ditantalum pentoxide [I4/mmm] by DFT-PBE => unit-cell volume 269.6 Å³, number of atoms in the cell 14